Computed values

formula & space group & case & theory & E_bind (single N interstitial) [eV] & lattice volume expansion due to a single nitrogen interstitial [Å3] & change in the cell's net magnetic moment due to a single nitrogen interstitial [μB] \\
\hline
TiTaCu & P4/nmm, No. 129 & N_i center & r²SCAN & 3.18 & 6.2 & 0.00 \\